According to MACE-MPA-0 (machine-learned potential), GePbC [I41md] (remark: doubtful: it relaxed to a cell whose proportions differ from the given one's by over 8%) has a volume of 20 Å³ per atom.